Simulation summary

Formula; Symmetry; Method; Result
La2Ni3PtGa4; P-4m2; r²SCAN; "main component Vzz of the EFG tensor at La 2.73 ×10²¹ V/m²; lanthanum electric field gradient (EFG) asymmetry parameter 0.36; magnitude of CQ(La) 13.6 MHz; highest NQR transition frequency for La 2.88 MHz"
Sr3Ag3Zn; C2/m; r²SCAN; "main component Vzz of the EFG tensor at Zn 2.38 ×10²¹ V/m²; zinc electric field gradient (EFG) asymmetry parameter 0.04; magnitude of CQ(Zn) 7.01 MHz; highest NQR transition frequency for Zn 2.10 MHz"
MnAu6Zn2; C2/m; r²SCAN; "main component Vzz of the EFG tensor at Mn -3.51 ×10²¹ V/m²; manganese electric field gradient (EFG) asymmetry parameter 0.74; magnitude of CQ(Mn) 28.0 MHz; highest NQR transition frequency for Mn 7.74 MHz; main component Vzz of the EFG tensor at Zn -2.56 ×10²¹ V/m²; zinc electric field gradient (EFG) asymmetry parameter 0.22"
Y2Al; Cmcm; r²SCAN; "main component Vzz of the EFG tensor at Al -0.18 ×10²¹ V/m²; aluminum electric field gradient (EFG) asymmetry parameter 0.35; magnitude of CQ(Al) 0.624 MHz; highest NQR transition frequency for Al 0.183 MHz"
CaY3Zn2; P4/mmm; r²SCAN; "main component Vzz of the EFG tensor at Ca -0.92 ×10²¹ V/m²; calcium electric field gradient (EFG) asymmetry parameter 0.00; magnitude of CQ(Ca) 0.911 MHz; highest NQR transition frequency for Ca 0.195 MHz; main component Vzz of the EFG tensor at Zn 0.01 ×10²¹ V/m²"
SrCu2BSe4; I-42m; r²SCAN; "main component Vzz of the EFG tensor at Sr 0.99 ×10²¹ V/m²; strontium electric field gradient (EFG) asymmetry parameter 0.00; magnitude of CQ(Sr) 7.28 MHz; highest NQR transition frequency for Sr 1.21 MHz; main component Vzz of the EFG tensor at Cu 1.14 ×10²¹ V/m²; copper electric field gradient (EFG) asymmetry parameter 0.00"
EuB2Se4; I422; r²SCAN; "main component Vzz of the EFG tensor at Eu 5.98 ×10²¹ V/m²; europium electric field gradient (EFG) asymmetry parameter 0.00; magnitude of CQ(Eu) 131 MHz; highest NQR transition frequency for Eu 39.2 MHz; main component Vzz of the EFG tensor at B 0.153 ×10²¹ V/m²; boron electric field gradient (EFG) asymmetry parameter 0.47"
MgNi3F8; R-3m; r2SCAN+U+rVV10; "main component Vzz of the EFG tensor at Mg 1.37 ×10²¹ V/m²; magnesium electric field gradient (EFG) asymmetry parameter 0.00; magnitude of CQ(Mg) 6.58 MHz; highest NQR transition frequency for Mg 1.97 MHz; main component Vzz of the EFG tensor at Ni 0.39 ×10²¹ V/m²; nickel electric field gradient (EFG) asymmetry parameter 0.35"
orthorhombic indium(III) molybdate; -; r²SCAN; "main component Vzz of the EFG tensor at In 1.05 ×10²¹ V/m²; indium electric field gradient (EFG) asymmetry parameter 0.12; magnitude of CQ(In) 19.6 MHz; highest NQR transition frequency for In 3.27 MHz"
C8H12ClCu; P-1; r2SCAN+rVV10; "main component Vzz of the EFG tensor at Cu -4.93 ×10²¹ V/m²; copper electric field gradient (EFG) asymmetry parameter 0.44; magnitude of CQ(Cu) 26.2 MHz; highest NQR transition frequency for Cu 13.5 MHz; main component Vzz of the EFG tensor at Cl -8.66 ×10²¹ V/m²; chlorine electric field gradient (EFG) asymmetry parameter 0.16"
alpha-sodium dodecahydrododecaborate; -; r²SCAN; "main component Vzz of the EFG tensor at Na 0.57 ×10²¹ V/m²; sodium electric field gradient (EFG) asymmetry parameter 0.19; magnitude of CQ(Na) 1.43 MHz; highest NQR transition frequency for Na 0.722 MHz"
Mg2Pt2ZnSi; Ibam; r²SCAN; "main component Vzz of the EFG tensor at Mg 0.51 ×10²¹ V/m²; magnesium electric field gradient (EFG) asymmetry parameter 0.90; magnitude of CQ(Mg) 2.44 MHz; highest NQR transition frequency for Mg 0.657 MHz; main component Vzz of the EFG tensor at Zn 0.77 ×10²¹ V/m²; zinc electric field gradient (EFG) asymmetry parameter 0.66"
beryllium difluoride; P6222; r²SCAN; "main component Vzz of the EFG tensor at Be 0.044 ×10²¹ V/m²; beryllium electric field gradient (EFG) asymmetry parameter 0.66; magnitude of CQ(Be) 0.056 MHz; highest NQR transition frequency for Be 0.030 MHz; main component Vzz of the EFG tensor at F 10.9 ×10²¹ V/m²; fluorine electric field gradient (EFG) asymmetry parameter 0.06"
Y2AsP; R-3m; r²SCAN; "main component Vzz of the EFG tensor at Y 0.01 ×10²¹ V/m²; main component Vzz of the EFG tensor at As 0.37 ×10²¹ V/m²; arsenic electric field gradient (EFG) asymmetry parameter 0.00; magnitude of CQ(As) 2.75 MHz; highest NQR transition frequency for As 1.38 MHz; main component Vzz of the EFG tensor at P -0.19 ×10²¹ V/m²"
YAgCdCl6; P-31c; r2SCAN+rVV10; "main component Vzz of the EFG tensor at Ag 0.018 ×10²¹ V/m²; silver electric field gradient (EFG) asymmetry parameter 0.00; main component Vzz of the EFG tensor at Y 1.09 ×10²¹ V/m²; yttrium electric field gradient (EFG) asymmetry parameter 0.00; main component Vzz of the EFG tensor at Cd 0.66 ×10²¹ V/m²; cadmium electric field gradient (EFG) asymmetry parameter 0.00"
V5GaSi2; I4/mcm; r²SCAN; "main component Vzz of the EFG tensor at Si 2.67 ×10²¹ V/m²; silicon electric field gradient (EFG) asymmetry parameter 0.42; main component Vzz of the EFG tensor at Ga 0.67 ×10²¹ V/m²; gallium electric field gradient (EFG) asymmetry parameter 0.00; magnitude of CQ(Ga) 2.75 MHz; highest NQR transition frequency for Ga 1.38 MHz"